DFT results

Within r²SCAN, Sc4Pd5Cu (space group P4/mmm) is found to have a calculated band gap of 0.00 eV.
HgTe₂ (space group Pa3̄) was studied in HSE06, where its calculated band gap equals 0.00 eV.
AuPtCa₂ (space group Amm2) was studied in HSE06, where its calculated band gap equals 0.00 eV.
Within LDA, W₂NiCoP₄ (space group P3̄m1) (at 3 GPa) is found to have a calculated band gap of 0.00 eV.
Within GGA-PBEsol, Mn₂SiO₄ (space group Pnma) is found to have a calculated band gap of 1.19 eV.
Ga2S2Te (space group Cc) (+3% uniaxial strain along [100]) was studied in B1WC, where its calculated band gap equals 2.68 eV.
Within HSE06, a substitutionally disordered alloy of GaAs₀.₅₀₉P₀.₄₉₁ (space group F4̄3m) is found to have a calculated band gap of 2.02 eV.
Within HISS, InBAl₂Sb₄ (space group I4̄) is found to have a calculated band gap of 1.36 eV.